beta-Ga2O3, C replacing O adjacent to Cl replacing O / HSE / metastable (+3/+4) thermodynamic transition level above the valence band edge 2.02 eV / metastable (+3/+4) thermodynamic transition level below the conduction band edge 2.16 eV / metastable (+2/+3) thermodynamic transition level above the valence band edge 2.29 eV / metastable (+2/+3) thermodynamic transition level below the conduction band edge 1.89 eV / metastable (+1/+2) thermodynamic transition level above the valence band edge 1.64 eV / metastable (+1/+2) thermodynamic transition level below the conduction band edge 2.54 eV
PdO2 [P4_2/mnm, no. 136] / r²SCAN / average Bader charge of Pd 1.60 e / average Bader charge of O -0.80 e
Sr2IrIn3 [P63/mmc] / r²SCAN / strontium electric field gradient (V_zz) 4.49 ×10²¹ V/m² / asymmetry parameter of the electric field gradient at Sr 0.00 / abs(C_Q) for Sr 33.1 MHz / position of the highest-frequency peak in the strontium NQR spectrum 5.52 MHz / indium electric field gradient (V_zz) -13.7 ×10²¹ V/m² / asymmetry parameter of the electric field gradient at In 0.12
rutile WO2, (100)-plane biaxial strain: -1% / GGA-PBEsol / N(E) within ~0.2 eV of E_F 0.276 states/eV per atom / E_strain 2.734 meV/atom / avg. in-plane stress (+ = tension) -3.878 GPa
EuMn2As2 [P-3m1] / r²SCAN / ρ × λ (worst axis) 252 ×10⁻¹⁶ Ω m² / transport spin polarization P_t 94 %
YZnIn [Imm2, no. 44] / r²SCAN / electron occupation of the 4d subshell per yttrium atom 2.3 / occupied Y 4d band center relative to the Fermi level -2.13 eV / electron occupation of the 3d subshell per zinc atom 9.9 / occupied Zn 3d band center relative to the Fermi level -7.55 eV / electron occupation of the 5s subshell per indium atom 1.2 / occupied In 5s band center relative to the Fermi level -6.19 eV
PtGaTaO6 [P4_2nm, no. 102] / r²SCAN / electron Fröhlich coupling constant 1.23 / electron polaron binding energy 87 meV / conduction-band polaron mass 0.76 m0 / dimensionless Fröhlich hole–phonon coupling constant 3.38 / binding energy of the hole polaron 248 meV
ScAlTeO6 [P-31c], holes / r2SCAN with spin–orbit coupling / max. power factor/τ (T = 300 K) 29 ×10¹⁰ W/(m K² s) / max. power factor/τ (T = 600 K) 40 ×10¹⁰ W/(m K² s) / max. power factor/τ (T = 900 K) 42 ×10¹⁰ W/(m K² s)
NiCoMoS4 [I-42d, no. 122] / PET-OMat, harmonic, on a structure that the potential relaxed and DFT didn't / frequency of the softest zone-centre optic mode with a machine-learning interatomic potential (negative when imaginary) 89 cm-1 / ML-potential frequency of the top Gamma-point phonon excluding the LO shift 515 cm-1 / lowest phonon frequency at cell-doubling wavevectors from a machine-learning potential (negative if imaginary) 51 cm-1 / largest imaginary phonon frequency from a machine-learning potential (given as negative, 0 if none) 0 cm-1 / maximum phonon frequency (machine-learning potential) 515 cm-1 / average phonon frequency from a machine-learning interatomic potential 257 cm-1
Li2V2O3(PO4)2 [P2_12_12, no. 18] / r²SCAN / lithium electric field gradient (V_zz) -0.23 ×10²¹ V/m² / asymmetry parameter of the electric field gradient at Li 0.05 / abs(C_Q) for Li 0.221 MHz / position of the highest-frequency peak in the lithium NQR spectrum 0.110 MHz / vanadium electric field gradient (V_zz) -3.18 ×10²¹ V/m² / asymmetry parameter of the electric field gradient at V 0.79
red bronze KMo3O9, geometry: r2SCAN / DD-RSH-CAM with spin-orbit coupling / calculated electronic band gap 1.32 eV
diamond-cubic Ge, substitutional C adjacent to substitutional Si / HSE (remark: shallow levels aren't counted) / only stable defect charge 0 e
Hg3TiO2F6 [R-3m, no. 166] / r2SCAN+rVV10 / Bader volume averaged over Hg sites 19.3 Å³ / Bader volume averaged over Ti sites 6.4 Å³ / Bader volume averaged over O sites 13.6 Å³ / Bader volume averaged over F sites 13.1 Å³
CsZn2SnP3 [Ama2] / r²SCAN / V/N 24.3 Å³ per atom
Cd3ZnS4 [P-43m] / r²SCAN / root-mean-square displacement of Cd along one axis at 298 K 0.128 angstrom / root-mean-square displacement of Zn along one axis at 298 K 0.120 angstrom / root-mean-square displacement of S along one axis at 298 K 0.112 angstrom
SrCaGa2Sn2 [P6_3/mmc, no. 194] / r²SCAN / tin electric field gradient (V_zz) -5.23 ×10²¹ V/m² / asymmetry parameter of the electric field gradient at Sn 0.00
LaAlRu2O6 [R3, no. 146], lattice parameters set to LaScRu2O6 values / GGA-PBEsol / N(E) within ~0.2 eV of E_F 0.490 states/eV per atom / spin polarization around the Fermi energy -77.46 % / largest local magnetic moment (spin contribution) 1.022 μ_B
Y3Mg3CuGa2 [P-62m] / r²SCAN / ε′(633 nm) -4.3 / absorptive part ε_2 of the complex permittivity for 633 nm light 22
SnSbF6 [Fm-3m, no. 225] / r²SCAN / Im ε_inter at ħω = 0.5 eV 0.00 / Im ε_inter at ħω = 0.75 eV 0.00 / Im ε_inter at ħω = 1 eV 0.00 / Im ε_inter at ħω = 1.25 eV 0.00 / Im ε_inter at ħω = 1.5 eV 0.00 / Im ε_inter at ħω = 2 eV 0.01
Zn2Ni3O8 [C2/m] / r2SCAN+U with spin–orbit coupling (remark: The undoped crystal's own electrons and holes change the coefficient by 10 μV/K or more up to 10¹⁹ per cm³ at 900 K, and the second set's often at heavier doping and lower temperature too. Those values hang on the gap, and on giving electrons and holes the same relaxation time. HSE06 gives these bands a gap of 2.32 eV) / intrinsic carrier concentration at 600 K 2.6e+16 cm^-3 / intrinsic carrier concentration at 900 K 1.7e+18 cm^-3
ordered CdS0.5Se0.5 [P-1, no. 2], neutral Cd vacancy defect (next to 2 S and 4 Se), 36-atom cell, chemical potentials of the pure elements / HSE (remark: doubtful: it includes the strain energy of another functional's geometry) / formation energy 3.09 eV
BaSrCo2O6 [P-6m2] / r2SCAN+U / abs(C_Q) for Sr 43.0 MHz / position of the highest-frequency peak in the strontium NQR spectrum 7.15 MHz / cobalt electric field gradient (V_zz) -12.8 ×10²¹ V/m² / asymmetry parameter of the electric field gradient at Co 0.89 / abs(C_Q) for Co 130 MHz / position of the highest-frequency peak in the cobalt NQR spectrum 25.6 MHz
Ag2Zn8Al3 [P2/m, no. 10] / r²SCAN / R(450 nm) 80 % / R(550 nm) 76 % / R(633 nm) 77 % / R(650 nm) 77 %
Th2GeN2 [I4/mmm, no. 139], compare: mixture / GGA-PBEsol / V_0 (PBEsol) 20.67 Å³ per atom / E_f (PBEsol) -1.300 eV per atom / largest atomic magnetic moment calculated with the PBEsol functional 0.00 μ_B
YbAl2Se4 [Cccm] / r²SCAN / energy above the hull (EAH) 5 meV/atom / atomization energy per atom 4.12 eV per atom / crystallographic density D_x 5.14 g/cm^3 / energy of formation including the spin-orbit interaction -1.341 eV per atom
Ba2CaAl2Ge2 [Immm] / r²SCAN / ρ × λ (worst axis) 391 ×10⁻¹⁶ Ω m²
BaFe2PAs [I4mm, no. 107], uniaxial strain ε = +1.5% along [100] / PET-OMat-S (machine-learned potential) (remark: without LO-TO splitting) / top zone-centre optical mode 401 cm-1
Ti2Mn2RuIrSi2 [P-4m2, no. 115] / r²SCAN / ρ × λ (worst axis) 23.3 ×10⁻¹⁶ Ω m² / transport spin polarization P_t -71 %
AgCuF4 [P2_1/c, no. 14] / r²SCAN / calculated electronic band gap 0.24 eV
Ca3MgTe4 [P4/mmm, no. 123] / r2SCAN+rVV10 / closest Mg–Te contact distance 3.00 angstrom / closest Ca–Te contact distance 3.07 angstrom
CaTiTeO6 [P312, no. 149] / r²SCAN / high-frequency dielectric constant 3.91 / lattice contribution to the permittivity ε_latt 9.76 / refractive index n 1.98 / optical birefringence 0.330 / normal-incidence reflectance below the band gap 0.108 / electronic polarizability α_e 13.6 Å³ per formula unit
MgNi4Sb [F-43m, no. 216] / r²SCAN / Fermi-level density of states 0.82 per eV per atom